Calculated properties

Crystal & Symmetry & Functional & Result \\
\hline
KAsClF3 & Pbca, orthorhombic & r²SCAN & unit cell volume (Z = 8) 925.0 Å³; volume per atom 19.27 Å³ \\
Mg2SnS4 & Pmn21 & r²SCAN & unit cell volume 355.9 Å³; number of formula units Z 2; volume per atom 25.42 Å³ \\
Ba3As2 (barium arsenide) & P-3m1, trigonal & r2SCAN0 & volume of the conventional unit cell (Z = 1) 190.5 Å³ \\
Bi2Sn3 & P-3m1, trigonal & GGA-PBE & cell volume 169.9 Å³; number of formula units Z 1 \\
ordered Sn0.375Si0.625 & Pmm2, orthorhombic & PET-OMat-S (machine-learned potential) & unit cell volume 205.3 Å³; number of atoms in the cell 8 \\
Pb4K3CsO6 & R3, rhombohedral & GGA-PBEsol & conventional cell volume (hexagonal axes) 955.3 Å³; number of formula units Z 3; volume per atom 22.75 Å³ \\
AuLiBr2 & R-3m, rhombohedral & HSE06 & volume of the unit cell (hexagonal axes, 12 atoms) 329.9 Å³ \\
Ga2Ta4N & Pbam, orthorhombic & GGA-PBEsol & volume of the unit cell (Z = 2) 213.0 Å³ \\
RuV7 & I4/mmm, tetragonal & PET-OMat-S (machine-learned potential) & unit cell volume (Z = 2) 214.2 Å³; volume per atom 13.38 Å³ \\
Al3NPAs & P3m1, trigonal & PBE+D3 & volume of the unit cell 106.3 Å³; number of atoms in the cell 6; volume per atom 17.71 Å³ \\
Cu2Ni & I4/mmm, tetragonal & MACE-MPA-0 (machine-learned potential) & volume of the unit cell (Z = 2) 69.64 Å³ \\
ZnNiNa2O4 & P2/m, monoclinic & HSE06 & unit cell volume 80.42 Å³; number of formula units Z 1 \\
NbYb6O12 & R-3, rhombohedral & MACE-MPA-0 (machine-learned potential) & cell volume V (hexagonal axes) 766.3 Å³; number of atoms in the cell 57 \\
B2 CuPd & Pm-3m & GGA-PBEsol & unit-cell volume 26.01 Å³; number of atoms in the cell 2 \\
Ga4La3Ge4 & P2/m, monoclinic & r2SCAN+rVV10 & conventional cell volume 254.9 Å³; number of atoms in the cell 11 \\
1T-TiSe2 & P-3m1 & r2SCAN+rVV10 & volume of the conventional unit cell 66.24 Å³; number of atoms in the cell 3; volume per atom 22.08 Å³ \\